We ran PBEsol on tetragonal W₂MoV₃Si₃ in #107 and found that its electronic density of states near the Fermi level (within about 0.2 eV) is 0.695 states/eV per atom. We ran HSE06+D3 on monoclinic Hf₅Se₂S₁₃ in #11 and found that its ΔH_f is -1.39 eV per atom. We ran HSE06 on tetragonal MgGa₂GeN₄ in #121 and found that its calculated smallest direct gap is 3.45 eV, its crystallographic density D_x is 5.27 g/cm3 and its formation energy ΔE_cp relative to the most competing phases is 26 meV per atom. We ran r2SCAN on VCuBe4 in P-3m1 and found that its largest local moment is 0.52 μ_B, its saturation magnetisation μ_0M_s is 0.14 T, its spin polarization ratio at the Fermi energy (absolute value) is 62 % and its energy by which FM order is favored over the best competing order is 1 meV per magnetic atom. When tetragonal RhNiAg₂ in #123 is calculated with PBEsol, the longitudinal wave velocity of the polycrystalline aggregate is 4.756 km s⁻¹, the aggregate shear-wave velocity V_S is 2.294 km s⁻¹ and the elastic Debye temperature θ_D is 316.6 K. When cubic Cs₂KYCl₆ in #225 is calculated with r²SCAN+rVV10, the crystallographic density D_x is 2.97 g/cm3, the formation energy ΔE_cp relative to the most competing phases is 12 meV per atom and the cohesive energy (E_coh) is 4.01 eV per atom. When triclinic Li₈Mn₂Pt₃RuO₁₆ in #1 is calculated with r²SCAN+U, the volume is 9.9 Å³/atom. We ran PBEsol on trigonal Li₂BiSe₂Br in #164 and found that its PBEsol thermal expansion mode cancellation ratio −α_neg/α_pos at 300 K is 0.0 %. When monoclinic HfZrTi₄N₆ in #12 is calculated with PBEsol, the ΔH_f is -1.92 eV per atom. We ran r2SCAN on monoclinic ScNbS₂ in #11 and found that its crystallographic density D_x is 4.97 g/cm3, its cohesive energy (E_coh) is 5.64 eV per atom and its total density of states (TDOS) at E_F is 0.36 per eV per atom. When BeMn2O4 in Pnma is calculated with r²SCAN+U, the energy by which FM order is favored over the best competing order is -27 meV per magnetic atom. When cubic GdTaPt₆ in #225 is calculated with r2SCAN, the volume is 16.4 Å³/atom.